First-principles data

Li₂SeO₄·H₂O [#4] by DFT-r2SCAN -> elastic stiffness C11 48.5 GPa, elastic stiffness C12 12.4 GPa, elastic stiffness C13 17.2 GPa, elastic stiffness C22 49.5 GPa, elastic stiffness C23 14.6 GPa, elastic stiffness C33 51.6 GPa
Tm2O2(CN2) [P-3m1] by DFT-r2SCAN -> d_NN(C–N) 1.23 angstrom, d_NN(Tm–O) 2.18 angstrom
LiV3O8 [P21/m], (20-1) surface by DFT-r2SCAN -> E_surf 0.38 J m-2
Y₃Cu₂Zn₄ [#12] by DFT-r2SCAN -> principal component of the electric field gradient at the copper site 6.76 ×10²¹ V/m², quadrupole asymmetry parameter for copper 0.03, size of the Cu NMR quadrupolar coupling C_Q 36.0 MHz, highest Cu NQR frequency 18.0 MHz
SrZrF₆ [#67], Zrᵢ by DFT-HSE06 (remark: further charges may be stable) -> transition level ε(+3/+4) measured from the VBM 4.46 eV, transition level ε(+3/+4) measured down from the CBM 4.26 eV, transition level ε(+2/+3) measured from the VBM 5.24 eV, transition level ε(+2/+3) measured down from the CBM 3.48 eV, transition level ε(+1/+2) measured from the VBM 7.25 eV, transition level ε(+1/+2) measured down from the CBM 1.47 eV
Fddd TiSi2(010) on P-3m1 CaMg2As2(10-11), fit 2 by r²SCAN+rVV10 -> minimum interfacial distance 2.47 angstrom, interface dipole Δ 1.60 eV
Ta₂PdS₆ [#12] by r²SCAN+rVV10 -> bulk/shear modulus ratio 1.77, longitudinal wave velocity 3.70 km/s, transverse wave speed c_T 2.10 km/s, average sound velocity 2.34 km/s, θ_Debye 258 K, minimum phonon thermal conductivity 0.61 W m-1 K-1
C16H12Cl4N2 [P21/c] by r²SCAN+rVV10 -> average Bader charge of C 0.16 e, average Bader charge of H 0.07 e, average Bader charge of N -1.25 e, average Bader charge of Cl -0.23 e